Computed values

Formula & Space group & Case & Functional & Remark & Result \\
\hline
magnesium aluminum sulfide (MgAl2S4) & I-4, no. 82 & - & DFT-r2SCAN & - & bulk over shear modulus 1.85; longitudinal sound speed 5.88 km/s; transverse sound speed 3.29 km/s; mean sound speed 3.67 km/s; Debye temperature 389 K; minimum lattice thermal conductivity 0.88 W/(m K) \\
PaRu2Al & P4/mmm & - & DFT-r2SCAN & - & bulk modulus 195 GPa \\
indium gallium aluminum arsenide (In3GaAl4As8) & Cm, no. 8 & - & DFT-HSE06 & - & computed widest gap near the Fermi level 1.474 eV; computed gap between filled and empty levels 1.474 eV \\
barium magnesium tin antimonide (BaMgSnSb2) & Cmc2_1, no. 36 & - & r2SCAN+rVV10 & - & states at the Fermi level per eV per atom of its element (Ba 5d) 0.084; states at the Fermi level per eV per atom of its element (Sn 5s) 0.036; states at the Fermi level per eV per atom of its element (Sn 5p) 0.12; states at the Fermi level per eV per atom of its element (Sb 5s) 0.012; states at the Fermi level per eV per atom of its element (Sb 5p) 0.062 \\
copper fluoride (CuF3) & R-3c, no. 167 & - & DFT-r2SCAN & - & elastic constant (C11) 95.5 GPa; elastic constant (C12) -7.3 GPa; elastic constant (C13) 45.4 GPa; elastic constant (C33) 140 GPa; elastic constant (C44) 72.3 GPa; elastic constant (C14) -31.0 GPa \\
Ni2O(OH)2 & R-3m & - & HSE06+D3 & - & volume 7.8 Å³ per atom \\
bismuth iron oxide (BiFeO3) & C2/c, no. 15 & - & r2SCAN+U & - & rms displacement along one axis at 0 K (Bi) 0.033 Å; rms displacement along one axis at 0 K (Fe) 0.039 Å; rms displacement along one axis at 0 K (O) 0.060 Å \\
tantalum gallium carbide (TaGaC) & P4/nmm, no. 129 & - & DFT-r2SCAN & - & volume 14.0 Å³ per atom \\
NaAsSe2 & Pbca & - & DFT-r2SCAN & - & energy of formation -0.66 eV per atom \\
Rb6PdGe2S8 & C2/m, no. 12 & - & rev-vdW-DF2 & - & volume 30.1 Å³ per atom \\
MoO3(100) covered by Mo2GaC(0001) & - & - & r2SCAN+rVV10 & this method failed a lab check: work of separation & work of separation 2.12 J/m² \\
intermetallic V12RhGa3 & Pmmm, no. 47 & - & DFT-r2SCAN & - & nearest neighbours (V–V) 2.28 Å; nearest neighbours (V–Rh) 2.63 Å; nearest neighbours (V–Ga) 2.64 Å \\
NiPd2Te2 & Ibam & - & DFT-r2SCAN & - & elastic constant (C44) 26.2 GPa; elastic constant (C55) 21.5 GPa; elastic constant (C66) 35.5 GPa \\
Ni2Si(001) covered by WN(0001) & - & - & r2SCAN+rVV10 & - & work of separation 5.56 J/m²; shortest distance across 2.43 Å; contact potential 0.752 eV \\
calcium nickel boride (CaNi2B2) & C2/c, no. 15 & - & DFT-r2SCAN & - & interband ε2 (3 eV) 9.9; interband ε2 (5 eV) 4.8 \\
ordered Sc0.25Ga0.75N & Cm, no. 8 & Ho dopant on a Sc site & r2SCAN with HSE06 band edges & - & unpaired electrons outside 4f shells (charge +1) 1; unpaired electrons outside 4f shells (charge 0) 0.00 \\
La4AsN2Te2 & C2/m, no. 12 & - & r2SCAN+rVV10 & - & elastic constant (C11) 88.1 GPa; elastic constant (C12) 30.5 GPa; elastic constant (C13) 34.2 GPa; elastic constant (C22) 104 GPa; elastic constant (C23) 39.0 GPa; elastic constant (C33) 83.6 GPa \\
strontium nickel platinum oxide (Sr3NiPtO6) & R-3c, no. 167 & at 300 K & r2SCAN+U & - & median free path (heat carriers) 20 nm; median speed (heat carriers) 2.9 km/s; median lifetime (heat carriers) 5.9 ps \\
Pr2ScGaO6 & P21/c & - & PBEsol with Hubbard-I f levels & probably, if the other bands' is wider than in PBEsol & computed gap in the Hubbard-I limit, where it is zero or a 4f level sets it 5.6 eV \\
Hf6RuTe2 & P-62m & - & DFT-r2SCAN & - & electrons per atom (filled shells, Te 5p) 4.1; band centre from the Fermi level (filled shells, Te 5p) -5.47 eV \\
Ba5Nb2O9(O2) & C2/c, no. 15 & - & DFT-r2SCAN & - & mean electron mass 2.20 electron masses \\
BaCu2(PO4)2 & P-1 & - & DFT-r2SCAN & - & elastic constant (C11) 187 GPa; elastic constant (C12) 68.8 GPa; elastic constant (C13) 43.2 GPa; elastic constant (C22) 125 GPa; elastic constant (C23) 40.9 GPa; elastic constant (C33) 77.0 GPa \\
titanium niobium nitride (TiNbN2) & P4/mmm, no. 123 & - & DFT-r2SCAN & - & strongest Raman line efficiency 0 ×10⁻⁹ per cm per sr; total Raman efficiency 0 ×10⁻⁹ per cm per sr \\
rock salt MgSe & Fm-3m, no. 225 & - & an optimally tuned hybrid (PBE-based, with a spin-orbit correction) & - & computed excess of the least direct gap over the band gap, by the optimally tuned hybrid 0.97 eV \\
Mg2TiRh4In & P4/mmm & - & DFT-r2SCAN & - & reflectance (450 nm) 52 %; reflectance (550 nm) 54 %; reflectance (633 nm) 53 %; reflectance (650 nm) 53 % \\
SrS3O9 & P2_1, no. 4 & - & DFT-r2SCAN & - & mean electron mass 25.00 electron masses \\
palladium tin antimonide (Pd3SnSb2) & P2_1/m, no. 11 & - & DFT-r2SCAN & - & states at the Fermi level per eV per atom of its element (Pd 4d) 0.27; states at the Fermi level per eV per atom of its element (Sn 5s) 0.13; states at the Fermi level per eV per atom of its element (Sn 5p) 0.42; states at the Fermi level per eV per atom of its element (Sb 5s) 0.076; states at the Fermi level per eV per atom of its element (Sb 5p) 0.47 \\
MgZnGa2Al2O8 & Imm2, no. 44 & -0.5% biaxial strain in the (001) plane & GW (G0W0 from r2SCAN) & - & onset of strong absorption (10 per μm) 6.888 eV; reflectance at 589 nm 6.978 %; refractive index at 589 nm 1.718; extinction coefficient at 589 nm 0.000; refractive index at 193 nm 1.993; extinction coefficient at 193 nm 0.087 \\
Bi2OSe2 & Cmc2_1, no. 36 & on the lattice of Bi2OS2 & revTPSS & - & computed smallest direct gap 1.079 eV \\
ordered Mg0.75Zn0.25Se & P-43m, no. 215 & - & r2SCAN+rVV10 & - & elastic constant (C11) 69.2 GPa; elastic constant (C12) 47.0 GPa; elastic constant (C44) 27.7 GPa \\
intermetallic TiMo3 & Immm, no. 71 & - & DFT-r2SCAN & - & ratio of the second-greatest to the greatest of the three principal plasma energies 0.95; share of sunlight that a flat surface absorbs 33 %; transmittance of daylight through a film 10 nm thick 14 %; plasmonic quality −ε1/ε2 at 633 nm 0.11; reflectance at 633 nm 63 %; contrast of the reflectance between polarisations at 633 nm 4 points \\
sodium silver selenide (NaAgSe) & Cmme, no. 67 & - & DFT-r2SCAN & doubtful: it relaxed to a cell whose proportions differ from the given one's by over 8% & volume 27.2 Å³ per atom \\